Within r2SCAN+rVV10, K2HfReO6 [P-6m2] is found to have a volume of the conventional unit cell (Z = 2) of 280.4 Å³ and a volume per atom of 14.02 Å³.
Within MEAM (force field), Mn3Co2Ni7 [Pmmm] is found to have a volume of the conventional unit cell (12 atoms) of 135.3 Å³.
Within N12, BaZrO3 [#140] is found to have a volume of the conventional unit cell of 289.9 Å³, a number of formula units Z of 4 and a volume per atom of 14.49 Å³.
Within r2SCAN+rVV10, CsZr3Bi5 [P6/mmm] is found to have a volume of the conventional unit cell (Z = 1) of 301.1 Å³.
CrIr [#123] was studied in LDA, where its volume of the conventional unit cell equals 25.08 Å³, its number of atoms in the cell equals 2 and its volume per atom equals 12.54 Å³.
Within SCAN+rVV10, PbTe [#139] is found to have a volume of the conventional unit cell (8 atoms) of 285.5 Å³ and a volume per atom of 35.69 Å³.
Zr2TiO4 [Fmmm] was studied in PBEsol, where its volume of the conventional unit cell (28 atoms) equals 322.5 Å³.
Within r2SCAN+rVV10, ordered Cs0.75Rb0.25Br [#229] is found to have a volume of the conventional unit cell (16 atoms) of 602.4 Å³.
Within r2SCAN, MgFeAlO4 [#74] (remark: not the ground state) is found to have a volume of the conventional unit cell (Z = 4) of 276.4 Å³.
Within PBE, Mg2VNi3Sb3 [#44] is found to have a volume of the conventional unit cell (18 atoms) of 322.9 Å³.
ZrTiSe4 [P2/m] was studied in LDA, where its volume of the conventional unit cell (6 atoms) equals 131.2 Å³.
Within PBEsol, Hf4CdC2As [#187] is found to have a volume of the conventional unit cell (Z = 1) of 130.4 Å³.
AlSiS [R-3m] was studied in r2SCAN+D4, where its volume of the conventional unit cell (hexagonal axes, 18 atoms) equals 386.1 Å³ and its volume per atom equals 21.45 Å³.
Within PBE, CoIr3C [#123] is found to have a volume of the conventional unit cell (5 atoms) of 63.55 Å³.
orthorhombic PbHfO3 [#55] was studied in optB86b-vdW, where its volume of the conventional unit cell equals 563.6 Å³ and its number of formula units Z equals 8.
Within r2SCAN, CuI [#62] is found to have a volume of the conventional unit cell of 214.8 Å³ and a number of atoms in the cell of 8.